At the the RPA on the volume (on PBEsol's orbitals) level, Cs2Se in Fm-3m shows a V_RPA of 48.72 A^3/atom.
At the the RPA on the volume (on PBEsol's orbitals) level, tetragonal HgB2S4 in No. 82 shows a V_RPA of 17.03 A^3/atom.